First-principles data

| compound | space group | case | theory | splitting of the conduction edge between the spins by G0W0 from r2SCAN+U [eV] | splitting of the valence edge between the spins by G0W0 from r2SCAN+U [eV] |
|---|---|---|---|---|---|
| Ti$_{2}$VO$_{5}$ | C2/c | start: r²SCAN+U | G0W0@r2SCAN+U | 0.00 | 0.00 |